trigonal LaAl₂Sb₂ (space group No. 164)
functional: PET-OMat-S (machine-learned potential)
conventional cell volume (5 atoms): 136.5 Å³

orthorhombic BaSrPb₂Sb₂O (space group No. 44)
functional: PBEsol
unit-cell volume (14 atoms): 413.9 Å³

tetragonal BaLaTi₂N₄ (space group No. 129)
functional: r2SCAN
unit cell volume: 242.4 Å³
number of atoms in the cell: 16

monoclinic BaAs₂Bi (space group No. 12)
functional: r2SCAN+D3(BJ)-ATM
volume of the unit cell: 498.8 Å³
number of atoms in the cell: 16

tetragonal PdNi₂Zn (space group No. 123)
functional: r2SCAN
unit cell volume: 49.29 Å³
number of formula units Z: 1

wolframite-type MgWO4 (space group P2/c)
functional: r2SCAN
unit cell volume: 130.7 Å³
number of formula units Z: 2
volume per atom: 10.89 Å³

monoclinic Sc₂SnS₄ (space group No. 10)
functional: r2SCAN
cell volume: 161.4 Å³
number of atoms in the cell: 7
volume per atom: 23.06 Å³

trigonal Sr₃SSe₂ (space group No. 164)
functional: r2SCAN+D3(BJ)
unit-cell volume (Z = 1): 175.3 Å³